First-principles data

Q: What does r2SCAN+D3(BJ) give for Pt$_{3}$ZrS$_{5}$Te$_{3}$ in P3m1, no. 156?
A: The lowest zone-centre optic mode frequency (negative when imaginary) is 21.78 cm^-1.

Q: What does MACE-MPA-0 (machine-learned potential) give for Ru$_{5}$Cu$_{3}$ in Amm2, no. 38?
A: The lowest zone-centre optic mode frequency (negative when imaginary) is 77.41 cm^-1.

Q: What does MACE-MPA-0+D3(BJ) (machine-learned potential) give for rhombohedral aluminum carbide (under +5.4% shear between [0001] and [11$\bar{2}$0])?
A: The lowest zone-centre optic mode frequency (negative when imaginary) is 157.0 cm^-1.

Task: estimate the PET-OMat-S (machine-learned potential) result for zinc pyroarsenate (Zn$_{2}$As$_{2}$O$_{7}$) in C2/m, no. 12.
Answer: lowest zone-centre optic mode frequency (negative when imaginary) -77.81 cm^-1

Task: estimate the DFT (r2SCAN) result for CuInAl$_{3}$GaO$_{8}$ in R3m, no. 160 (biaxially strained by -1% in the (0001) plane).
Answer: lowest zone-centre optic mode frequency (negative when imaginary) 90.80 cm^-1

Q: What does DFT (PBEsol) give for CdAl$_{2}$Te$_{2}$Se$_{2}$ in C2, no. 5?
A: The lowest zone-centre optic mode frequency (negative when imaginary) is 51.95 cm^-1, the average high-frequency dielectric constant is 7.502 and the direction-averaged n(0) is 2.739.

Q: What does DFT (r2SCAN) give for LuAuSSe in R$\bar{3}$m, no. 166?
A: The lowest zone-centre optic mode frequency (negative when imaginary) is -82.39 cm^-1, the average high-frequency dielectric constant is 9.409 and the direction-averaged n(0) is 3.067.

Q: What does MACE-MPA-0 (machine-learned potential) give for LaAgIn$_{3}$ in I4mm, no. 107?
A: The lowest zone-centre optic mode frequency (negative when imaginary) is 41.66 cm^-1.